Simulation summary

[r2SCAN + SOC] β-MoSi2, hole-type charge carriers (remark: The undoped crystal's own electrons and holes change the coefficient by 10 μV/K or more up to 10¹⁹ per cm³ at 300 K, up to 10²⁰ at 600 K and up to 10²⁰ at 900 K, and the second set's often at heavier doping and lower temperature too. Those values hang on the gap, and on giving electrons and holes the same relaxation time. HSE06 gives these bands a gap of 0.54 eV): (S²σ/τ)_max at T = 600 K subject to abs(S) ≥ 100 μV/K = 25 ×10¹⁰ W/(m K² s)
[r2SCAN + SOC] Ag2TeSe2S (Cc), hole-type charge carriers (remark: The undoped crystal's own electrons and holes change the coefficient by 10 μV/K or more up to 10¹⁸ per cm³ at 600 K and up to 10¹⁹ at 900 K, and the second set's often at heavier doping and lower temperature too. Those values hang on the gap, and on giving electrons and holes the same relaxation time. r2SCAN usually makes a gap too narrow. HSE06 gives these bands a gap of 1.24 eV): peak relaxation-time-normalized power factor at 300 K = 12 ×10¹⁰ W/(m K² s), peak relaxation-time-normalized power factor at 600 K = 29 ×10¹⁰ W/(m K² s), peak relaxation-time-normalized power factor at 900 K = 40 ×10¹⁰ W/(m K² s)
[HSE06 + SOC] akimotoite (MgSiO3) (R-3), electrons: peak relaxation-time-normalized power factor at 300 K = 2.6 ×10¹⁰ W/(m K² s), peak relaxation-time-normalized power factor at 600 K = 7.3 ×10¹⁰ W/(m K² s), peak relaxation-time-normalized power factor at 900 K = 13 ×10¹⁰ W/(m K² s)
[r2SCAN + SOC] KPrS2 (R-3m), n-type carriers: peak relaxation-time-normalized power factor at 300 K = 12 ×10¹⁰ W/(m K² s), peak relaxation-time-normalized power factor at 600 K = 33 ×10¹⁰ W/(m K² s), peak relaxation-time-normalized power factor at 900 K = 59 ×10¹⁰ W/(m K² s)
[HSE06 + SOC] Bi2OS2 (P4/nmm), holes: peak relaxation-time-normalized power factor at 300 K = 14 ×10¹⁰ W/(m K² s), peak relaxation-time-normalized power factor at 600 K = 25 ×10¹⁰ W/(m K² s), peak relaxation-time-normalized power factor at 900 K = 35 ×10¹⁰ W/(m K² s)
[HSE06 + SOC] LaTeF (P6_3/mmc), n-type carriers: (S²σ/τ)_max at T = 900 K subject to abs(S) ≥ 100 μV/K = 12 ×10¹⁰ W/(m K² s)
[r2SCAN + SOC] PbTi2O5 (Pmmn), n-type carriers: peak relaxation-time-normalized power factor at 300 K = 11 ×10¹⁰ W/(m K² s), peak relaxation-time-normalized power factor at 600 K = 21 ×10¹⁰ W/(m K² s), peak relaxation-time-normalized power factor at 900 K = 28 ×10¹⁰ W/(m K² s)
[HSE06 + SOC] AgCd2GaSe4 (I-42m), holes: (S²σ/τ)_max at T = 300 K subject to abs(S) ≥ 100 μV/K = 7.2 ×10¹⁰ W/(m K² s)
[r2SCAN + SOC] half-Heusler TaCoSn (F-43m), holes (remark: The undoped crystal's own electrons and holes change the coefficient by 10 μV/K or more up to 10¹⁸ per cm³ at 900 K, and the second set's often at heavier doping and lower temperature too. Those values hang on the gap, and on giving electrons and holes the same relaxation time. HSE06 gives these bands a gap of 1.44 eV): peak relaxation-time-normalized power factor at 300 K = 48 ×10¹⁰ W/(m K² s), peak relaxation-time-normalized power factor at 600 K = 110 ×10¹⁰ W/(m K² s), peak relaxation-time-normalized power factor at 900 K = 140 ×10¹⁰ W/(m K² s)
[r2SCAN + SOC] ScNbS4 (C2/m), n-type carriers (remark: The undoped crystal's own electrons and holes change the coefficient by 10 μV/K or more up to 10¹⁹ per cm³ at 300 K, up to 10²⁰ at 600 K and up to 10²⁰ at 900 K, and the second set's often at heavier doping and lower temperature too. Those values hang on the gap, and on giving electrons and holes the same relaxation time. r2SCAN usually makes a gap too narrow. HSE06 gives these bands a gap of 0.32 eV): peak relaxation-time-normalized power factor at 300 K = 10 ×10¹⁰ W/(m K² s), peak relaxation-time-normalized power factor at 600 K = 26 ×10¹⁰ W/(m K² s), peak relaxation-time-normalized power factor at 900 K = 34 ×10¹⁰ W/(m K² s)
[HSE06 + SOC] TiSn3O8 (Immm), hole-type charge carriers: peak relaxation-time-normalized power factor at 300 K = 5.1 ×10¹⁰ W/(m K² s), peak relaxation-time-normalized power factor at 600 K = 13 ×10¹⁰ W/(m K² s), peak relaxation-time-normalized power factor at 900 K = 24 ×10¹⁰ W/(m K² s)
[HSE06 + SOC] NH4La(SO4)2 (P2_1/m), hole-type charge carriers (remark: The holes are so heavy that they may hop rather than move in bands, which the calculation assumes): peak relaxation-time-normalized power factor at 300 K = 7.0 ×10¹⁰ W/(m K² s), peak relaxation-time-normalized power factor at 600 K = 9.3 ×10¹⁰ W/(m K² s), peak relaxation-time-normalized power factor at 900 K = 10 ×10¹⁰ W/(m K² s)
[r2SCAN + SOC] LiYbAlF6 (P-31c), n-type carriers (remark: The undoped crystal's own electrons and holes change the coefficient by 10 μV/K or more up to 10²⁰ per cm³ at 300 K, up to 10²⁰ at 600 K and up to 10²⁰ at 900 K, and the second set's often at heavier doping and lower temperature too. Those values hang on the overlap, and on giving electrons and holes the same relaxation time. r2SCAN can close a real gap): peak relaxation-time-normalized power factor at 300 K = 2.4 ×10¹⁰ W/(m K² s), peak relaxation-time-normalized power factor at 600 K = 7.3 ×10¹⁰ W/(m K² s), peak relaxation-time-normalized power factor at 900 K = 14 ×10¹⁰ W/(m K² s)
[r2SCAN + SOC] NaTbSe2 (R-3m), hole-type charge carriers: (S²σ/τ)_max at T = 300 K subject to abs(S) ≥ 100 μV/K = 7.3 ×10¹⁰ W/(m K² s)
[HSE06 + SOC] C6H6AgBF4N4 (Pc), holes: peak relaxation-time-normalized power factor at 300 K = 6.7 ×10¹⁰ W/(m K² s), peak relaxation-time-normalized power factor at 600 K = 11 ×10¹⁰ W/(m K² s), peak relaxation-time-normalized power factor at 900 K = 13 ×10¹⁰ W/(m K² s)
[r2SCAN + SOC] BaSrAg2As2 (P-3m1), n-type carriers (remark: The undoped crystal's own electrons and holes change the coefficient by 10 μV/K or more up to 10¹⁹ per cm³ at 600 K and up to 10¹⁹ at 900 K, and the second set's often at heavier doping and lower temperature too. Those values, of which some even have their sign reversed, hang on the gap, and on giving electrons and holes the same relaxation time. r2SCAN usually makes a gap too narrow. HSE06 gives these bands a gap of 0.52 eV): peak relaxation-time-normalized power factor at 300 K = 20 ×10¹⁰ W/(m K² s), peak relaxation-time-normalized power factor at 600 K = 45 ×10¹⁰ W/(m K² s), peak relaxation-time-normalized power factor at 900 K = 72 ×10¹⁰ W/(m K² s)